C9H8MnO6 (space group P21)
functional: r2SCAN+rVV10 shifted to the HSE06 gap
direct absorption onset at α = 1 μm⁻¹: 3.91 eV
computed excess of the optical onset over the energy gap: 0.00 eV
direct absorption onset at α = 10 μm⁻¹: 4.01 eV
α_direct at λ = 589 nm: 0.00 per μm
limiting efficiency of a 0.5-micrometre-thick solar cell based on the direct absorption spectrum: 0.1 %

GdAgW2O8 (space group #12)
functional: r2SCAN shifted to the HSE06 gap
direct absorption onset at α = 1 μm⁻¹: 4.70 eV
computed excess of the optical onset over the energy gap: 0.21 eV
direct absorption onset at α = 10 μm⁻¹: 5.17 eV
α_direct at λ = 589 nm: 0.00 per μm
limiting efficiency of a 0.5-micrometre-thick solar cell based on the direct absorption spectrum: 0.0 %

Na2LuWO4(PO4) (space group #73)
functional: r2SCAN shifted to the HSE06 gap
direct absorption onset at α = 1 μm⁻¹: 6.51 eV
computed excess of the optical onset over the energy gap: 0.05 eV
direct absorption onset at α = 10 μm⁻¹: 6.82 eV
α_direct at λ = 589 nm: 0.00 per μm
limiting efficiency of a 0.5-micrometre-thick solar cell based on the direct absorption spectrum: 0.0 %

Cs2TbYS4 (space group #164)
functional: r2SCAN+rVV10 shifted to the HSE06 gap
remark: 4f levels left out
direct absorption onset at α = 1 μm⁻¹: 3.75 eV
computed excess of the optical onset over the energy gap: 0.66 eV
direct absorption onset at α = 10 μm⁻¹: 3.90 eV
α_direct at λ = 589 nm: 0.00 per μm
limiting efficiency of a 0.5-micrometre-thick solar cell based on the direct absorption spectrum: 0.3 %

Cs2Sr(N3)4 (space group Cmcm)
functional: r2SCAN shifted to the HSE06 gap
direct absorption onset at α = 1 μm⁻¹: 5.35 eV
computed excess of the optical onset over the energy gap: 0.14 eV
direct absorption onset at α = 10 μm⁻¹: 5.56 eV
α_direct at λ = 589 nm: 0.00 per μm
limiting efficiency of a 0.5-micrometre-thick solar cell based on the direct absorption spectrum: 0.0 %

FrNiAsO4 (space group #148)
functional: r2SCAN+U shifted to the HSE06 gap
direct absorption onset at α = 1 μm⁻¹: 5.22 eV
computed excess of the optical onset over the energy gap: 0.78 eV
direct absorption onset at α = 10 μm⁻¹: 5.47 eV
α_direct at λ = 589 nm: 0.00 per μm
limiting efficiency of a 0.5-micrometre-thick solar cell based on the direct absorption spectrum: 0.0 %

BaCaV2O7 (space group #62)
functional: r2SCAN shifted to the HSE06 gap
direct absorption onset at α = 1 μm⁻¹: 4.86 eV
computed excess of the optical onset over the energy gap: 0.01 eV
direct absorption onset at α = 10 μm⁻¹: 5.22 eV
α_direct at λ = 589 nm: 0.00 per μm
limiting efficiency of a 0.5-micrometre-thick solar cell based on the direct absorption spectrum: 0.0 %

C4H4N6O7 (space group #2)
functional: r2SCAN+rVV10 shifted to the HSE06 gap
direct absorption onset at α = 1 μm⁻¹: 4.08 eV
computed excess of the optical onset over the energy gap: 0.05 eV
direct absorption onset at α = 10 μm⁻¹: 5.36 eV
α_direct at λ = 589 nm: 0.00 per μm
limiting efficiency of a 0.5-micrometre-thick solar cell based on the direct absorption spectrum: 0.0 %

GdInBr6 (space group C2)
functional: r2SCAN+rVV10 shifted to the HSE06 gap
direct absorption onset at α = 1 μm⁻¹: 3.86 eV
computed excess of the optical onset over the energy gap: 0.16 eV
direct absorption onset at α = 10 μm⁻¹: 4.11 eV
α_direct at λ = 589 nm: 0.00 per μm
limiting efficiency of a 0.5-micrometre-thick solar cell based on the direct absorption spectrum: 0.2 %

BaY6Si3B6O24F2 (space group #156)
functional: r2SCAN shifted to the HSE06 gap
direct absorption onset at α = 1 μm⁻¹: 7.23 eV
computed excess of the optical onset over the energy gap: 0.17 eV
direct absorption onset at α = 10 μm⁻¹: 7.98 eV
α_direct at λ = 589 nm: 0.00 per μm
limiting efficiency of a 0.5-micrometre-thick solar cell based on the direct absorption spectrum: 0.0 %

Tl2Ca(SeO3)2 (space group C2/m)
functional: r2SCAN+rVV10 shifted to the HSE06 gap
direct absorption onset at α = 1 μm⁻¹: 3.77 eV
computed excess of the optical onset over the energy gap: 0.45 eV
direct absorption onset at α = 10 μm⁻¹: 4.48 eV
α_direct at λ = 589 nm: 0.00 per μm
limiting efficiency of a 0.5-micrometre-thick solar cell based on the direct absorption spectrum: 0.4 %

PbBi2Ta2O9 (space group Cmcm)
functional: r2SCAN shifted to the HSE06 gap
direct absorption onset at α = 1 μm⁻¹: 4.14 eV
computed excess of the optical onset over the energy gap: 0.99 eV
direct absorption onset at α = 10 μm⁻¹: 4.92 eV
α_direct at λ = 589 nm: 0.00 per μm
limiting efficiency of a 0.5-micrometre-thick solar cell based on the direct absorption spectrum: 0.1 %

NaBiF4 (space group #123)
functional: r2SCAN shifted to the HSE06 gap
direct absorption onset at α = 1 μm⁻¹: 6.48 eV
computed excess of the optical onset over the energy gap: 1.40 eV
direct absorption onset at α = 10 μm⁻¹: 7.01 eV
α_direct at λ = 589 nm: 0.00 per μm
limiting efficiency of a 0.5-micrometre-thick solar cell based on the direct absorption spectrum: 0.0 %

ErBiI6 (space group #5)
functional: r2SCAN+rVV10 shifted to the HSE06 gap
remark: 4f levels left out
direct absorption onset at α = 1 μm⁻¹: 3.68 eV
computed excess of the optical onset over the energy gap: 0.21 eV
direct absorption onset at α = 10 μm⁻¹: 3.74 eV
α_direct at λ = 589 nm: 0.00 per μm
limiting efficiency of a 0.5-micrometre-thick solar cell based on the direct absorption spectrum: 0.6 %

ScAl7N8 (space group Cm)
functional: r2SCAN shifted to the HSE06 gap
direct absorption onset at α = 1 μm⁻¹: 5.42 eV
computed excess of the optical onset over the energy gap: 0.07 eV
direct absorption onset at α = 10 μm⁻¹: 5.96 eV
α_direct at λ = 589 nm: 0.00 per μm
limiting efficiency of a 0.5-micrometre-thick solar cell based on the direct absorption spectrum: 0.0 %

C6H14ClNO (space group P21)
functional: r2SCAN+rVV10 shifted to the HSE06 gap
direct absorption onset at α = 1 μm⁻¹: 7.25 eV
computed excess of the optical onset over the energy gap: 0.41 eV
direct absorption onset at α = 10 μm⁻¹: 7.60 eV
α_direct at λ = 589 nm: 0.00 per μm
limiting efficiency of a 0.5-micrometre-thick solar cell based on the direct absorption spectrum: 0.0 %

NaSb(PO4)2 (space group #12)
functional: r2SCAN shifted to the HSE06 gap
direct absorption onset at α = 1 μm⁻¹: 4.98 eV
computed excess of the optical onset over the energy gap: 0.43 eV
direct absorption onset at α = 10 μm⁻¹: 5.58 eV
α_direct at λ = 589 nm: 0.00 per μm
limiting efficiency of a 0.5-micrometre-thick solar cell based on the direct absorption spectrum: 0.0 %

C12H12F12 (space group P-1)
functional: r2SCAN+rVV10 shifted to the HSE06 gap
direct absorption onset at α = 1 μm⁻¹: 8.36 eV
computed excess of the optical onset over the energy gap: 0.28 eV
direct absorption onset at α = 10 μm⁻¹: 9.33 eV
α_direct at λ = 589 nm: 0.00 per μm
limiting efficiency of a 0.5-micrometre-thick solar cell based on the direct absorption spectrum: 0.0 %

NaNiGaF6 (space group P42nm)
functional: r2SCAN+U shifted to the HSE06 gap
direct absorption onset at α = 1 μm⁻¹: 6.61 eV
computed excess of the optical onset over the energy gap: 0.15 eV
direct absorption onset at α = 10 μm⁻¹: 8.04 eV
α_direct at λ = 589 nm: 0.00 per μm
limiting efficiency of a 0.5-micrometre-thick solar cell based on the direct absorption spectrum: 0.0 %

Cs2SiB4O9 (space group #5)
functional: r2SCAN shifted to the HSE06 gap
direct absorption onset at α = 1 μm⁻¹: 7.40 eV
computed excess of the optical onset over the energy gap: 0.96 eV
direct absorption onset at α = 10 μm⁻¹: 8.51 eV
α_direct at λ = 589 nm: 0.00 per μm
limiting efficiency of a 0.5-micrometre-thick solar cell based on the direct absorption spectrum: 0.0 %

Ba3Pt2ZrO9 (space group P63/mmc)
functional: r2SCAN shifted to the HSE06 gap
direct absorption onset at α = 1 μm⁻¹: 3.76 eV
computed excess of the optical onset over the energy gap: 0.06 eV
direct absorption onset at α = 10 μm⁻¹: 4.28 eV
α_direct at λ = 589 nm: 0.00 per μm
limiting efficiency of a 0.5-micrometre-thick solar cell based on the direct absorption spectrum: 0.4 %

Na14Mg2O9 (space group P-3)
functional: r2SCAN shifted to the HSE06 gap
direct absorption onset at α = 1 μm⁻¹: 3.53 eV
computed excess of the optical onset over the energy gap: 0.08 eV
direct absorption onset at α = 10 μm⁻¹: 4.08 eV
α_direct at λ = 589 nm: 0.00 per μm
limiting efficiency of a 0.5-micrometre-thick solar cell based on the direct absorption spectrum: 1.1 %

MnSnF4 (space group #5)
functional: r2SCAN+U+rVV10 shifted to the HSE06 gap
direct absorption onset at α = 1 μm⁻¹: 4.72 eV
computed excess of the optical onset over the energy gap: 0.18 eV
direct absorption onset at α = 10 μm⁻¹: 5.00 eV
α_direct at λ = 589 nm: 0.00 per μm
limiting efficiency of a 0.5-micrometre-thick solar cell based on the direct absorption spectrum: 0.0 %

PbUCl6 (space group P-31c)
functional: r2SCAN+U shifted to the HSE06 gap
direct absorption onset at α = 1 μm⁻¹: 3.15 eV
computed excess of the optical onset over the energy gap: 0.10 eV
direct absorption onset at α = 10 μm⁻¹: 5.16 eV
α_direct at λ = 589 nm: 0.00 per μm
limiting efficiency of a 0.5-micrometre-thick solar cell based on the direct absorption spectrum: 1.5 %

CaMgSnO4 (space group #74)
functional: r2SCAN shifted to the HSE06 gap
direct absorption onset at α = 1 μm⁻¹: 4.50 eV
computed excess of the optical onset over the energy gap: 0.28 eV
direct absorption onset at α = 10 μm⁻¹: 5.47 eV
α_direct at λ = 589 nm: 0.00 per μm
limiting efficiency of a 0.5-micrometre-thick solar cell based on the direct absorption spectrum: 0.0 %

TlGaZrCl6 (space group #163)
functional: r2SCAN+rVV10 shifted to the HSE06 gap
direct absorption onset at α = 1 μm⁻¹: 3.44 eV
computed excess of the optical onset over the energy gap: 0.07 eV
direct absorption onset at α = 10 μm⁻¹: 3.47 eV
α_direct at λ = 589 nm: 0.00 per μm
limiting efficiency of a 0.5-micrometre-thick solar cell based on the direct absorption spectrum: 1.5 %

CuAm2(SO4)2(TeO3)2 (space group #2)
functional: r2SCAN shifted to the HSE06 gap
direct absorption onset at α = 1 μm⁻¹: 3.43 eV
computed excess of the optical onset over the energy gap: 0.03 eV
α_direct at λ = 589 nm: 0.00 per μm
limiting efficiency of a 0.5-micrometre-thick solar cell based on the direct absorption spectrum: 1.5 %

SrPb5Br12 (space group #12)
functional: r2SCAN shifted to the HSE06 gap + SOC
direct absorption onset at α = 1 μm⁻¹: 3.02 eV
computed excess of the optical onset over the energy gap: 0.18 eV
direct absorption onset at α = 10 μm⁻¹: 3.62 eV
α_direct at λ = 589 nm: 0.00 per μm
limiting efficiency of a 0.5-micrometre-thick solar cell based on the direct absorption spectrum: 4.4 %

KLi2NpI6 (space group #146)
functional: r2SCAN+rVV10 shifted to the HSE06 gap
direct absorption onset at α = 1 μm⁻¹: 4.58 eV
computed excess of the optical onset over the energy gap: 1.00 eV
direct absorption onset at α = 10 μm⁻¹: 4.71 eV
α_direct at λ = 589 nm: 0.00 per μm
limiting efficiency of a 0.5-micrometre-thick solar cell based on the direct absorption spectrum: 0.3 %

Cs3LaSm2S6 (space group #12)
functional: r2SCAN+rVV10 shifted to the HSE06 gap
remark: 4f levels left out
direct absorption onset at α = 1 μm⁻¹: 3.46 eV
computed excess of the optical onset over the energy gap: 0.35 eV
direct absorption onset at α = 10 μm⁻¹: 3.64 eV
α_direct at λ = 589 nm: 0.00 per μm
limiting efficiency of a 0.5-micrometre-thick solar cell based on the direct absorption spectrum: 1.3 %

PbFe2O(BO3)2 (space group #155)
functional: r2SCAN+U shifted to the HSE06 gap
direct absorption onset at α = 1 μm⁻¹: 4.11 eV
computed excess of the optical onset over the energy gap: 0.03 eV
direct absorption onset at α = 10 μm⁻¹: 4.66 eV
α_direct at λ = 589 nm: 0.00 per μm
limiting efficiency of a 0.5-micrometre-thick solar cell based on the direct absorption spectrum: 0.0 %

Sr4CoSbO8 (space group #65)
functional: r2SCAN+U shifted to the HSE06 gap
direct absorption onset at α = 1 μm⁻¹: 3.64 eV
computed excess of the optical onset over the energy gap: 0.53 eV
direct absorption onset at α = 10 μm⁻¹: 3.72 eV
α_direct at λ = 589 nm: 0.00 per μm
limiting efficiency of a 0.5-micrometre-thick solar cell based on the direct absorption spectrum: 1.0 %